First-principles data

α-oxygen (C2/m, no. 12), +2% uniaxial strain along [010]; rev-vdW-DF2; theoretical energy gap 1.33 eV
AlFe₃Ti₂ (P6₃/mmc, no. 194); r²SCAN; density of states at the Fermi level 0.44 per eV per atom
BaBi2S3O3 (Cm); r²SCAN (remark: doubtful); direction-averaged hole mass m_h (harmonic mean) 1.947 m₀
ZrCaN₂ (R3̄m, no. 166); r²SCAN; effective mass of electrons in the (001) plane 0.31 m₀; electron effective mass along the c axis 0.32 m₀
bismuth tungstate (Aea2, no. 41), +2% biaxial strain in the (100) plane, other dimensions held; HSE06; theoretical energy gap 3.79 eV
NiSc₃ (Pnma, no. 62); r²SCAN; principal EFG component V_zz at the Ni site 6.04 ×10²¹ V/m²; asymmetry parameter of the electric field gradient at Ni 0.61; abs(C_Q) for Ni 23.7 MHz; highest Ni NQR frequency 12.6 MHz
CoCaO₃ (C2/c, no. 15); r²SCAN+U; Co 3d orbital occupancy per atom 6.8; centroid of the occupied Co 3d PDOS (E_F = 0) -4.74 eV; O 2p orbital occupancy per atom 5.1; centroid of the occupied O 2p PDOS (E_F = 0) -2.52 eV
Al₂ZrGe₂ (Cmcm, no. 63); r²SCAN; L* (CIELAB colour) 82; colour parameter a* 0.00; color parameter b* -2; C* value in CIELAB color space 2
Ga₂ZnRuSc₄ (R3̄m, no. 166); r²SCAN (remark: metallic, and in good metals electrons carry most of the heat); κ_el at 300 K from the Wiedemann–Franz relation 19 W m⁻¹ K⁻¹; B/G ratio 2.03; longitudinal sound velocity v_L 5.46 km s⁻¹; shear-wave speed c_s 2.98 km s⁻¹; Debye sound velocity v_D 3.32 km s⁻¹; Debye temperature 378 K; κ_min 0.93 W m⁻¹ K⁻¹
zinc silicon nitride (P3m1, no. 156); a calculation of effective masses (r²SCAN on HSE06's structure, without spin-orbit coupling); VB1–VB2 splitting at the VBM 0.00 eV
zinc cyanamide (I4̄2d, no. 122), -1.5% uniaxial strain along [110], other dimensions held; r²SCAN; average nearest-neighbor distance 1.407 Å; shortest N–neighbor distance in the first coordination shell 1.221 Å; longest center-to-vertex distance in the N coordination polyhedron 1.223 Å
ordered Mg₀.₅Zn₀.₅O (P3m1, no. 156); r²SCAN; bulk modulus 137 GPa
Hf4ZrZn (P4/mmm); r²SCAN; optical absorption per unit volume of a small spherical particle in water between 400 and 700 nm 16 μm²/μm³; optical absorption per unit volume of a small spherical particle in water between 700 and 1350 nm 5.7 μm²/μm³
VNb₂Se₆ (P1̄, no. 2); r²SCAN+rVV10; abs(C_Q) for V 3.15 MHz; highest V NQR frequency 0.635 MHz
CsGeTaS₅ (P1̄, no. 2); r²SCAN+rVV10; B/G ratio 1.68; longitudinal sound velocity v_L 3.08 km s⁻¹; shear-wave speed c_s 1.77 km s⁻¹; Debye sound velocity v_D 1.97 km s⁻¹; Debye temperature 198 K; κ_min 0.42 W m⁻¹ K⁻¹
AuCu₂Mg (Pmmn, no. 59); r²SCAN; elastic stiffness constant C11 207 GPa; elastic stiffness constant C12 79.1 GPa; elastic stiffness constant C13 74.0 GPa; elastic stiffness constant C22 175 GPa; elastic stiffness constant C23 97.5 GPa; elastic stiffness constant C33 166 GPa